Calculations on monoclinic Ga₄SiO₈ (C2/m) with r²SCAN yield an elastic constant (C11) of 218 GPa, an elastic constant (C12) of 132 GPa, an elastic constant (C13) of 133 GPa, an elastic constant (C22) of 413 GPa, an elastic constant (C23) of 118 GPa and an elastic constant (C33) of 359 GPa. With r²SCAN, we obtain for orthorhombic MgCaSiO₄ (Pnma) (remark: elastically unstable) an elastic constant (C11) of 226 GPa, an elastic constant (C12) of 51.0 GPa, an elastic constant (C13) of 77.4 GPa, an elastic constant (C22) of 232 GPa, an elastic constant (C23) of 73.7 GPa and an elastic constant (C33) of 234 GPa. Calculations on monoclinic ZnAuMg₂ (P2₁/m) with r²SCAN yield an elastic constant (C44) of 35.9 GPa, an elastic constant (C55) of 21.2 GPa, an elastic constant (C66) of 45.4 GPa, an elastic constant (C15) of 15.4 GPa, an elastic constant (C25) of 5.5 GPa and an elastic constant (C35) of 5.3 GPa. With r²SCAN, we obtain for hexagonal PtRhZr (P6₃/mmc) an elastic constant (C11) of 307 GPa, an elastic constant (C12) of 203 GPa, an elastic constant (C13) of 129 GPa, an elastic constant (C33) of 359 GPa and an elastic constant (C44) of 24.6 GPa. With r2SCAN+rVV10, we obtain for Ag2BiGeS4 (Pmn21) (remark: elastically unstable) an elastic constant (C11) of 107 GPa, an elastic constant (C12) of 25.4 GPa, an elastic constant (C13) of 21.9 GPa, an elastic constant (C22) of 44.1 GPa, an elastic constant (C23) of 0.8 GPa and an elastic constant (C33) of 52.2 GPa. Calculations on monoclinic Al₃Ti₄Sc₂N₃ (C2/c) with r²SCAN yield an elastic constant (C11) of 311 GPa, an elastic constant (C12) of 68.1 GPa, an elastic constant (C13) of 62.7 GPa, an elastic constant (C22) of 309 GPa, an elastic constant (C23) of 62.2 GPa and an elastic constant (C33) of 292 GPa. Calculations on Y2MgRhO6 (P21/c) with r²SCAN yield an elastic constant (C44) of 104 GPa, an elastic constant (C55) of 69.6 GPa, an elastic constant (C66) of 97.1 GPa, an elastic constant (C15) of -1.2 GPa, an elastic constant (C25) of -5.5 GPa and an elastic constant (C35) of 8.6 GPa. Calculations on TiTa2W5 (I4/mmm) with r²SCAN yield an elastic constant (C11) of 370 GPa, an elastic constant (C12) of 207 GPa, an elastic constant (C13) of 199 GPa, an elastic constant (C33) of 373 GPa, an elastic constant (C44) of 67.7 GPa and an elastic constant (C66) of 65.8 GPa.